Q: What does r2SCAN with HSE06 band edges give for orthorhombic HoCuS2 (Pnma, no. 62)?
A: The p-type doping limit above the VBM is 0.39 eV and the n-type pinning energy below the conduction band minimum is 1.25 eV.

Task: estimate the r2SCAN with HSE06 band edges result for tetragonal BaPr2Sc2O7 (P4_2/mnm, no. 136) (remark: only lower bounds).
Answer: p-type doping limit above the VBM 0.83 eV and n-type pinning energy below the conduction band minimum 0.12 eV

Task: estimate the r2SCAN with HSE06 band edges result for ε-Ag2V4O11 (C2/m, no. 12).
Answer: p-type doping limit above the VBM 1.04 eV and n-type pinning energy below the conduction band minimum -0.43 eV

Task: estimate the r2SCAN with HSE06 band edges result for AgMg2GaS4 (I-42m).
Answer: p-type doping limit above the VBM 0.81 eV and n-type pinning energy below the conduction band minimum 0.85 eV